{"compound": "Y₂Pd₅Ge₂", "space_group": "P4/mmm", "method": "DFT-r2SCAN", "Im ε_inter at ħω = 0.5 eV": 55, "Im ε_inter at ħω = 0.75 eV": 47, "Im ε_inter at ħω = 1 eV": 32, "Im ε_inter at ħω = 1.25 eV": 33, "Im ε_inter at ħω = 1.5 eV": 33, "Im ε_inter at ħω = 2 eV": 22}
{"compound": "Y₃Ni₄", "space_group": "Immm", "method": "DFT-r2SCAN", "Im ε_inter at ħω = 3 eV": 12, "Im ε_inter at ħω = 5 eV": 4.9}
{"compound": "Sr₃Au₈Sn₃", "space_group": "Pnnm", "method": "DFT-r2SCAN", "Im ε_inter at ħω = 0.5 eV": 71, "Im ε_inter at ħω = 0.75 eV": 55, "Im ε_inter at ħω = 1 eV": 42, "Im ε_inter at ħω = 1.25 eV": 31, "Im ε_inter at ħω = 1.5 eV": 26, "Im ε_inter at ħω = 2 eV": 19}
{"compound": "PtCu₅Zn₆", "space_group": "Immm", "method": "DFT-r2SCAN", "Im ε_inter at ħω = 0.5 eV": 181, "Im ε_inter at ħω = 0.75 eV": 53, "Im ε_inter at ħω = 1 eV": 22, "Im ε_inter at ħω = 1.25 eV": 11, "Im ε_inter at ħω = 1.5 eV": 6.3, "Im ε_inter at ħω = 2 eV": 3.0}
{"compound": "Ca2Ge2Sb", "space_group": "P4/mbm", "method": "r²SCAN+rVV10", "Im ε_inter at ħω = 3 eV": 9.2, "Im ε_inter at ħω = 5 eV": 6.4}
{"compound": "ScGaSn", "space_group": "Cmcm", "method": "DFT-r2SCAN", "Im ε_inter at ħω = 0.5 eV": 61, "Im ε_inter at ħω = 0.75 eV": 48, "Im ε_inter at ħω = 1 eV": 42, "Im ε_inter at ħω = 1.25 eV": 38, "Im ε_inter at ħω = 1.5 eV": 31, "Im ε_inter at ħω = 2 eV": 22}
{"compound": "TiPt₈Cu₂", "space_group": "C2/m", "method": "DFT-r2SCAN", "Im ε_inter at ħω = 0.5 eV": 112, "Im ε_inter at ħω = 0.75 eV": 82, "Im ε_inter at ħω = 1 eV": 72, "Im ε_inter at ħω = 1.25 eV": 60, "Im ε_inter at ħω = 1.5 eV": 49, "Im ε_inter at ħω = 2 eV": 36}
{"compound": "Sc6Ga2Al", "space_group": "Immm", "method": "DFT-r2SCAN", "Im ε_inter at ħω = 0.5 eV": 39, "Im ε_inter at ħω = 0.75 eV": 46, "Im ε_inter at ħω = 1 eV": 45, "Im ε_inter at ħω = 1.25 eV": 38, "Im ε_inter at ħω = 1.5 eV": 27, "Im ε_inter at ħω = 2 eV": 16}